First-principles data

Task: estimate the hybrid DFT (HSE06) result for an Al vacancy defect (VAl) in CuAlTeSe (space group Cc) (remark: further charges may be stable).
Answer: (−/2−) defect level above the top of the valence band 0.64 eV, (−/2−) defect level below the bottom of the conduction band 1.52 eV, (2−/3−) defect level above the top of the valence band 1.34 eV and (2−/3−) defect level below the bottom of the conduction band 0.83 eV

Q: What does r2SCAN+rVV10 with HSE06 band edges give for Pb on the Te site (PbTe) in rock-salt PbTe?
A: The (−/2−) defect level above the top of the valence band is 0.49 eV and the (−/2−) defect level below the bottom of the conduction band is 0.66 eV.

Q: What does hybrid DFT (HSE06) give for N on F's site in SrCaNF (space group R3m) (remark: further charges may be stable)?
A: The (−/2−) defect level above the top of the valence band is 1.25 eV and the (−/2−) defect level below the bottom of the conduction band is 1.60 eV.

Q: What does hybrid DFT (HSE06) give for a S substitutional on F (SF) in hexagonal RbMgF$_{3}$ (space group P6$_{3}$/mmc) (Wyckoff position 12k (0.17, 0.33, 0.58)) (remark: further charges may be stable)?
A: The (3+/2+) defect level above the top of the valence band is 1.25 eV, the (3+/2+) defect level below the bottom of the conduction band is 8.05 eV, the (2+/+) defect level above the top of the valence band is 1.76 eV, the (2+/+) defect level below the bottom of the conduction band is 7.54 eV, the (+/0) defect level above the top of the valence band is 3.04 eV and the (+/0) defect level below the bottom of the conduction band is 6.25 eV.

Q: What does r2SCAN+rVV10 with HSE06 band edges give for a N substitutional on O (NO) in O1-NiO$_{2}$ (space group P$\bar{3}$m1)?
A: The (+/0) defect level above the top of the valence band is 0.67 eV, the (+/0) defect level below the bottom of the conduction band is 1.81 eV, the (0/−) defect level above the top of the valence band is 1.66 eV and the (0/−) defect level below the bottom of the conduction band is 0.82 eV.

Q: What does r2SCAN with HSE06 band edges give for a Cr substitutional on Li (CrLi) in Li$_{8}$PbO$_{6}$ (space group R$\bar{3}$) (18f lattice site located at 0.02, 0.37, 0.88) (remark: further charges may be stable)?
A: The (4+/3+) defect level above the top of the valence band is 0.51 eV, the (4+/3+) defect level below the bottom of the conduction band is 3.57 eV, the (3+/2+) defect level above the top of the valence band is 2.45 eV, the (3+/2+) defect level below the bottom of the conduction band is 1.63 eV, the (2+/+) defect level above the top of the valence band is 2.68 eV and the (2+/+) defect level below the bottom of the conduction band is 1.40 eV.

Q: What does DFT (r2SCAN) give for the Ti–Sc complex (TiHf–ScHf) in ordered Hf$_{0.5}$Zr$_{0.5}$O$_{2}$ (space group Pc) (ordered alloy) (remark: the host may rearrange around Sc_Hf–Ti_Hf(+1); the host may rearrange around Sc_Hf–Ti_Hf(+2))?
A: The (2+/+) defect level above the top of the valence band is -0.21 eV.

Task: estimate the r2SCAN with HSE06 band edges result for interstitial S in YPS4 (space group I41/acd) (remark: further charges may be stable).
Answer: (2+/0) defect level above the top of the valence band 0.88 eV, (2+/0) defect level below the bottom of the conduction band 2.33 eV, (0/2−) defect level above the top of the valence band 2.50 eV and (0/2−) defect level below the bottom of the conduction band 0.70 eV

Q: What does r2SCAN with HSE06 band edges give for a F substitutional on O (FO) in HfGe$_{2}$O$_{6}$ (space group C2/c) (8f lattice site located at 0.13, 0.49, 0.95) (remark: further charges may be stable)?
A: The (+/−) defect level above the top of the valence band is 3.99 eV and the (+/−) defect level below the bottom of the conduction band is 1.98 eV.

Task: estimate the DFT (r2SCAN) result for an interstitial H atom (H$_{i}$) in a-HfO (atomic ratio Hf:O = 33.3:66.7) (⟨…⟩ over sites) (remark: the same calculation in HSE06 failed its lab check; a learned potential made the glass).
Answer: (+/0) defect level above the top of the valence band 4.07 eV, (0/−) defect level above the top of the valence band 1.68 eV and (+/−) defect level above the top of the valence band 2.88 eV

Q: What does r2SCAN with HSE06 band edges give for N on Se's site in Mg2ZnSeS2 (space group Cmc21) (remark: further charges may be stable)?
A: The (2+/0) defect level above the top of the valence band is 0.24 eV, the (2+/0) defect level below the bottom of the conduction band is 3.57 eV, the (0/−) defect level above the top of the valence band is 0.92 eV and the (0/−) defect level below the bottom of the conduction band is 2.89 eV.

Task: estimate the r2SCAN with HSE06 band edges result for Al on Si's site in Ti2Pt2SnSi (space group Pm) (site 1a at 0.25 0 0.24).
Answer: (0/−) defect level above the top of the valence band 0.03 eV and (0/−) defect level below the bottom of the conduction band 1.41 eV